{"formula": "ScOI", "sg": "Pmmn", "xc": "r2SCAN", "holes' distance to the next band at their edge [eV]": 0.07, "holes' least distance to the next band, among the states near their edge [eV]": 0.00}
{"formula": "PbMgF6", "sg": "R-3", "xc": "r2SCAN+rVV10", "holes' distance to the next band at their edge [eV]": 0.14, "holes' least distance to the next band, among the states near their edge [eV]": 0.00}